Task: estimate the TPSSh result for RbGaGeBrCl5 in P1 (remark: doubtful: it includes the strain energy of another functional's geometry).
Answer: ΔE_mix vs. P312 RbGaGeBr6 and P312 RbGaGeCl6 -2.486 meV atom⁻¹